Compound	Method	Remark	Result
boron silicon oxynitride glass (B0.5Si0.5O1.548N0.135)	r²SCAN+rVV10	a learned potential made the glass	site-averaged B Born charge 2.17 e; site-averaged N Born charge -1.83 e; site-averaged O Born charge -1.60 e; site-averaged Si Born charge 3.28 e
hafnium aluminum lanthanum oxynitride glass (Hf0.76Al0.18La0.06O1.276N0.403)	r²SCAN+rVV10	a learned potential made the glass	site-averaged Al Born charge 2.95 e; site-averaged Hf Born charge 4.81 e; site-averaged La Born charge 4.22 e; site-averaged N Born charge -3.04 e; site-averaged O Born charge -2.52 e
Se0.56As0.31Ge0.13 glass	r²SCAN+rVV10	a learned potential made the glass	site-averaged As Born charge 1.17 e; site-averaged Ge Born charge 2.44 e; site-averaged Se Born charge -1.22 e
amorphous Al61Si39 oxide	r²SCAN+rVV10	a learned potential made the glass	site-averaged Al Born charge 2.76 e; site-averaged O Born charge -1.73 e; site-averaged Si Born charge 3.17 e
Si0.47Al0.25Zn0.16La0.12O1.66 glass	r²SCAN+rVV10	a learned potential made the glass	site-averaged Al Born charge 2.72 e; site-averaged La Born charge 3.91 e; site-averaged O Born charge -1.79 e; site-averaged Si Born charge 3.17 e; site-averaged Zn Born charge 2.07 e
Zn0.75Sn0.16Ge0.09O1.25 glass	r²SCAN+rVV10	a learned potential made the glass	site-averaged Ge Born charge 3.36 e; site-averaged O Born charge -2.02 e; site-averaged Sn Born charge 3.87 e; site-averaged Zn Born charge 2.14 e
Se0.35As0.33Ge0.32 glass	r²SCAN+rVV10	a learned potential made the glass	site-averaged As Born charge -0.12 e; site-averaged Ge Born charge 2.05 e; site-averaged Se Born charge -1.70 e
Hf0.53W0.28Ge0.12Ti0.07O2.28 glass	r²SCAN+rVV10	a learned potential made the glass; the cells have voids	site-averaged Ge Born charge 3.76 e; site-averaged Hf Born charge 5.06 e; site-averaged O Born charge -2.20 e; site-averaged Ti Born charge 4.51 e; site-averaged W Born charge 5.62 e
amorphous Zr89Ti11 oxide	r²SCAN+rVV10	a learned potential made the glass	site-averaged O Born charge -2.60 e; site-averaged Ti Born charge 4.87 e; site-averaged Zr Born charge 5.24 e
Ti0.63Nb0.24La0.13O2.06 glass	r²SCAN+rVV10	a learned potential made the glass	site-averaged La Born charge 4.61 e; site-averaged Nb Born charge 6.13 e; site-averaged O Born charge -2.59 e; site-averaged Ti Born charge 5.12 e
zinc gallium indium oxide glass (Ga/(Zn+Ga+In) = 0.35, In/(Zn+Ga+In) = 0.27)	r²SCAN+rVV10	a learned potential made the glass	site-averaged Ga Born charge 2.90 e; site-averaged In Born charge 3.19 e; site-averaged O Born charge -2.04 e; site-averaged Zn Born charge 2.14 e
Zr0.91La0.09Ox glass	r²SCAN+rVV10	a learned potential made the glass	site-averaged La Born charge 4.37 e; site-averaged O Born charge -2.60 e; site-averaged Zr Born charge 5.16 e